DFT results

α-USrO4, absolute temperature 600 K by DFT (r2SCAN) → phonon thermal conductivity along the a axis 4.2 W/mK, lattice thermal conductivity κl in the b direction 4.2 W/mK, c-axis phonon thermal conductivity kph 4.3 W/mK
orthorhombic MnDyO3, absolute temperature 300 K by r2SCAN+U → phonon thermal conductivity along the a axis 5.0 W/mK, lattice thermal conductivity κl in the b direction 6.4 W/mK, c-axis phonon thermal conductivity kph 5.5 W/mK
NbAgCs2S4 (space group Fddd, no. 70), absolute temperature 300 K by r2SCAN+rVV10 → κph 0.50 W/mK, lattice contribution to thermal conductivity in the isotopically pure limit 0.50 W/mK, κ_lat (grain size 100 nm) 0.44 W/mK, phonon thermal diffusivity 0.41 mm²/s, isochoric heat capacity Cv 1.21 MJ/(m³ K), heat-capacity-weighted relative anharmonic linewidth (% of phonon frequency) 5.9
NiMg4O5 (space group C2/m, no. 12), absolute temperature 600 K by r2SCAN+U → κph 12 W/mK, lattice contribution to thermal conductivity in the isotopically pure limit 12 W/mK, κ_lat (grain size 100 nm) 8.1 W/mK, phonon thermal diffusivity 2.8 mm²/s, isochoric heat capacity Cv 4.15 MJ/(m³ K), heat-capacity-weighted relative anharmonic linewidth (% of phonon frequency) 2.2
GaInCu2Te4 (space group I-4, no. 82), absolute temperature 300 K by r2SCAN+rVV10 → phonon thermal conductivity along the a axis 8.7 W/mK, lattice thermal conductivity κl in the b direction 8.7 W/mK, c-axis phonon thermal conductivity kph 8.1 W/mK
ordered Mg0.25Zn0.75O (space group Cm, no. 8), absolute temperature 600 K by DFT (r2SCAN) → phonon thermal conductivity along the a axis 12 W/mK, lattice thermal conductivity κl in the b direction 14 W/mK, c-axis phonon thermal conductivity kph 11 W/mK
baddeleyite-type TaON, absolute temperature 300 K by DFT (r2SCAN) → κph 24 W/mK, lattice contribution to thermal conductivity in the isotopically pure limit 24 W/mK, κ_lat (grain size 100 nm) 14 W/mK, phonon thermal diffusivity 8.9 mm²/s, isochoric heat capacity Cv 2.75 MJ/(m³ K), heat-capacity-weighted relative anharmonic linewidth (% of phonon frequency) 0.87
CuLa3O6 (space group P2/m, no. 10), absolute temperature 300 K by DFT (r2SCAN) → κph 6.0 W/mK, lattice contribution to thermal conductivity in the isotopically pure limit 6.0 W/mK, κ_lat (grain size 100 nm) 4.0 W/mK, phonon thermal diffusivity 2.6 mm²/s, isochoric heat capacity Cv 2.31 MJ/(m³ K), heat-capacity-weighted relative anharmonic linewidth (% of phonon frequency) 2.2
In2Ba3O6 (space group I4/mmm, no. 139), absolute temperature 300 K by DFT (r2SCAN) → κph 2.4 W/mK, lattice contribution to thermal conductivity in the isotopically pure limit 2.4 W/mK, κ_lat (grain size 100 nm) 2.0 W/mK, phonon thermal diffusivity 1.2 mm²/s, isochoric heat capacity Cv 2.08 MJ/(m³ K), heat-capacity-weighted relative anharmonic linewidth (% of phonon frequency) 5.3
AlGa2InO6 (space group C2/c, no. 15), absolute temperature 300 K by DFT (r2SCAN) → κph 13 W/mK, lattice contribution to thermal conductivity in the isotopically pure limit 13 W/mK, κ_lat (grain size 100 nm) 6.4 W/mK, phonon thermal diffusivity 4.8 mm²/s, isochoric heat capacity Cv 2.73 MJ/(m³ K), heat-capacity-weighted relative anharmonic linewidth (% of phonon frequency) 1.2
SrPdSe2O6 (space group C2/c, no. 15), absolute temperature 300 K by DFT (r2SCAN) → phonon thermal conductivity along the a axis 1.8 W/mK, lattice thermal conductivity κl in the b direction 3.3 W/mK, c-axis phonon thermal conductivity kph 2.4 W/mK
Cs2S3 (space group Cmc21), at 300 K by r2SCAN+rVV10 → phonon thermal conductivity along the a axis 0.68 W/mK, lattice thermal conductivity κl in the b direction 0.80 W/mK, c-axis phonon thermal conductivity kph 0.57 W/mK
MoTbB4 (space group Pbam, no. 55), absolute temperature 300 K by DFT (r2SCAN) → κph 33 W/mK, lattice contribution to thermal conductivity in the isotopically pure limit 35 W/mK, κ_lat (grain size 100 nm) 11 W/mK, phonon thermal diffusivity 13 mm²/s, isochoric heat capacity Cv 2.56 MJ/(m³ K), heat-capacity-weighted relative anharmonic linewidth (% of phonon frequency) 0.37
Ca3P2 (space group C2/m, no. 12), absolute temperature 600 K by r2SCAN+rVV10 → κph 1.5 W/mK, lattice contribution to thermal conductivity in the isotopically pure limit 1.5 W/mK, κ_lat (grain size 100 nm) 1.3 W/mK, phonon thermal diffusivity 0.98 mm²/s, isochoric heat capacity Cv 1.51 MJ/(m³ K), heat-capacity-weighted relative anharmonic linewidth (% of phonon frequency) 6.3
Cd4TeSeS2 (space group I-42m, no. 121), absolute temperature 300 K by r2SCAN+rVV10 → κph 4.2 W/mK, lattice contribution to thermal conductivity in the isotopically pure limit 4.3 W/mK, κ_lat (grain size 100 nm) 2.1 W/mK, phonon thermal diffusivity 3.0 mm²/s, isochoric heat capacity Cv 1.40 MJ/(m³ K), heat-capacity-weighted relative anharmonic linewidth (% of phonon frequency) 2.2
Sn7Ti3O20 (space group Cmmm, no. 65), absolute temperature 600 K by DFT (r2SCAN) → κph 7.6 W/mK, lattice contribution to thermal conductivity in the isotopically pure limit 7.7 W/mK, κ_lat (grain size 100 nm) 5.6 W/mK, phonon thermal diffusivity 2.3 mm²/s, isochoric heat capacity Cv 3.28 MJ/(m³ K), heat-capacity-weighted relative anharmonic linewidth (% of phonon frequency) 3.4